First-principles data

At the r2SCAN with HSE06's opening level, a-SiO2/largely crystalline HfO2 with a mixed MgO_x–SmO_x layer (50% Mg, 50% Sm) (remark: a learned potential made the glass; 4f levels left out) shows a calculated band gap Eg of the slab of 4.933 eV.
According to r2SCAN with HSE06's opening, amorphous SiO2/largely crystalline HfO2 with an oxide layer of 50% Ti and 50% U (remark: a learned potential made the glass) has a calculated band gap Eg of the slab of 2.845 eV.